First-principles data

formula, symmetry, theory, enthalpy of formation [eV/atom]
HgZn3Te4, Cm, PBEsol, -0.32